DFT (r2SCAN) predicts that Sc4PdPt2 [I4/mmm, No. 139] has a modulus of rigidity of 46 GPa and a Young's modulus (Y) of 121 GPa. r²SCAN+rVV10 predicts that La3SiBr3 [I4_132, No. 214] has a modulus of rigidity of 19.4 GPa, a Young's modulus (Y) of 49.1 GPa, a transverse contraction ratio of 0.27, a density of 5.05 g cm⁻³, a bulk modulus B of 35.3 GPa and a universal anisotropic index of 3.0. r²SCAN+U gives MgMnO2 [I-42d, No. 122] a modulus of rigidity of 39 GPa and a Young's modulus (Y) of 105 GPa. DFT (r2SCAN) gives Ca2RuGa3 [P63/mmc] a modulus of rigidity of 47.9 GPa, a Young's modulus (Y) of 118 GPa, a transverse contraction ratio of 0.23, a density of 5.64 g cm⁻³, a bulk modulus B of 72.2 GPa and a universal anisotropic index of 0.25. DFT (r2SCAN) predicts that RhPt2Zn5 [I4/mmm, No. 139] has a modulus of rigidity of 65.2 GPa, a Young's modulus (Y) of 173 GPa, a transverse contraction ratio of 0.33, a density of 12.2 g cm⁻³, a bulk modulus B of 166 GPa and a universal anisotropic index of 0.81. r²SCAN+rVV10 predicts that Si3C13 [P2] has a modulus of rigidity of 139 GPa and a Young's modulus (Y) of 345 GPa. DFT (r2SCAN) predicts that FeRh3Ga4 [P4/mmm, No. 123] has a modulus of rigidity of 76.1 GPa, a Young's modulus (Y) of 200 GPa, a transverse contraction ratio of 0.31, a density of 10 g cm⁻³, a bulk modulus B of 177 GPa and a universal anisotropic index of 0.16. DFT (r2SCAN) gives Ag2Au6In [C2/m, No. 12] a modulus of rigidity of 23.2 GPa, a Young's modulus (Y) of 65.6 GPa, a transverse contraction ratio of 0.42, a density of 15.6 g cm⁻³, a bulk modulus B of 129 GPa and a universal anisotropic index of 0.98.